First-principles data

## Ni3IrZr2 [R-3m]
PBEsol+DMFT results
electronic heat capacity coefficient γ: 12.852 mJ/(mol K²)

## Ga2Co2Ge [P-3m1]
PBEsol+DMFT results
electronic heat capacity coefficient γ: 9.795 mJ/(mol K²)

## RhCdTe [F-43m]
PBEsol+DMFT results
electronic heat capacity coefficient γ: 4.206 mJ/(mol K²)

## spinel Ti2MgO4, +1% strain applied along the [001] axis
PBEsol+DMFT results
electronic heat capacity coefficient γ: 20.496 mJ/(mol K²)

## GaAl5Mn2 [Pnnm]
PBEsol+DMFT results
electronic heat capacity coefficient γ: 30.616 mJ/(mol K²)

## Al3NiS6 [R-3], on the lattice of V3NiS6
PBEsol+DMFT results
electronic heat capacity coefficient γ: 16.73 mJ/(mol K²)

## CuCo [P3m1]
PBEsol+DMFT results
electronic heat capacity coefficient γ: 16.822 mJ/(mol K²)

## Ir5Co [P4/mmm]
PBEsol+DMFT results
electronic heat capacity coefficient γ: 27.852 mJ/(mol K²)

## Hf3Pt2CoAl3 [P-62m]
PBEsol+DMFT results
electronic heat capacity coefficient γ: 14.571 mJ/(mol K²)

## InAuNb [P63/mmc]
PBEsol+DMFT results
electronic heat capacity coefficient γ: 11.172 mJ/(mol K²)

## Ga3NiRu2Zr3 [P-62m]
PBEsol+DMFT results
electronic heat capacity coefficient γ: 16.272 mJ/(mol K²)

## VHfSi [P-62m]
PBEsol+DMFT results
electronic heat capacity coefficient γ: 21.621 mJ/(mol K²)

## AuPd3 [I4/mmm]
PBEsol+DMFT results
electronic heat capacity coefficient γ: 17.112 mJ/(mol K²)

## HfFe2Sn [Fm-3m]
PBEsol+DMFT results
electronic heat capacity coefficient γ: 1.392 mJ/(mol K²)

## RhW2C [P63/mmc]
PBEsol+DMFT results
electronic heat capacity coefficient γ: 6.260 mJ/(mol K²)

## GaTi3N [R-3m]
PBEsol+DMFT results
electronic heat capacity coefficient γ: 13.280 mJ/(mol K²)